Simulation summary

Formula & Symmetry & Method & Resistivity times mean free path along worst axis [×10⁻¹⁶ Ω m²] \\
\hline
Hf$_{2}$Si$_{4}$Ta$_{3}$ & No. 14 & r²SCAN & 28.2 \\
La6As2Se3S & C2/m & r2SCAN+rVV10 & 25.6 \\